Calculated properties

CoScC<sub>2</sub> (space group Amm2)
functional: HSE06
bulk elastic modulus: 195 GPa

V<sub>2</sub>Zn<sub>4</sub>O<sub>9</sub> (space group P2<sub>1</sub>)
functional: r²SCAN
calculated lowest direct bandgap: 2.73 eV

Sn<sub>3</sub>SrTe<sub>4</sub> (space group P4/mmm)
functional: r2SCAN+rVV10
shear modulus G: 19.7 GPa
modulus of elasticity: 51.0 GPa
ν: 0.29
mass density: 5.96 g/cm³
bulk modulus under hydrostatic loading: 41.3 GPa
elastic anisotropy index Aᵁ: 8.0

Ga<sub>3</sub>ZnNi<sub>4</sub>La<sub>2</sub> (space group P-4m2), +1.2% uniaxial strain parallel to [110]
functional: MACE-MPA-0 (machine-learned potential)
strain energy: 0.179 meV atom⁻¹
uniaxial normal stress (compression negative): 0.270 GPa

SrSiN<sub>2</sub> (space group P2<sub>1</sub>/c)
functional: r²SCAN
conduction-band effective mass 2° off the bc-plane normal: 0.34 m₀
electron m* at 2° relative to the c axis: 0.55 m₀
conduction-band effective mass along b: 0.59 m₀

AuGeAs2 (space group C2/m)
functional: MACE-MPA-0 (machine-learned potential)
formation energy from the elements: 0.03 eV atom⁻¹

Mo<sub>2</sub>SmRbO<sub>8</sub> (space group Pbcn), fluorine atom occupying an oxygen lattice site, crystallographic site 8d, x/a = 0.24, y/b = 0.41, z/c = 0.68
functional: r2SCAN with HSE06 band edges
no. of unpaired electrons for defect charge +1: 0.00
no. of unpaired electrons for defect charge 0: 1

ZrS<sub>2</sub>(0001) deposited on AgSbF<sub>6</sub>(110)
functional: r2SCAN+rVV10
W<sub>sep</sub>: 0.162 J m-2
smallest cross-interface atomic separation: 2.77 Å
dipole potential step across the interface: -0.235 eV

In6As5Sb (space group P-1), neutral In-on-As antisite (site 2 of 3), 24-atom cell, from the pure elements
functional: PBEsol
remark: doubtful
defect formation energy: 0.41 eV

BiZr<sub>5</sub>P<sub>2</sub> (space group I4/mcm)
functional: r²SCAN
V<sub>zz</sub>(Bi): 13.4 ×10²¹ V/m²
asymmetry parameter of the electric field gradient at Bi: 0.00
magnitude of e²qQ/h at the Bi site: 137 MHz
highest pure quadrupole resonance frequency of bismuth: 22.8 MHz
V<sub>zz</sub>(P): 1.73 ×10²¹ V/m²
asymmetry parameter of the electric field gradient at P: 0.11

AlK<sub>3</sub>S<sub>3</sub> (space group C2/m)
functional: r2SCAN+rVV10
calculated lowest direct bandgap: 3.48 eV

Ga<sub>3</sub>Sc<sub>4</sub>Si (space group Pmm2)
functional: r²SCAN
average partial charge on scandium by Bader partitioning: 1.50 e
average partial charge on gallium by Bader partitioning: -1.44 e
average partial charge on silicon by Bader partitioning: -1.66 e